{"compound": "cubic SrNiO3", "method": "DFT (r2SCAN)", "remark": "doubtful", "total spin moment [μB per formula unit]": 1.03}
{"compound": "Co7Ge2Si16", "space_group": "R-3m", "method": "DFT (r2SCAN)", "magnetic moment [μB per formula unit]": 0.00}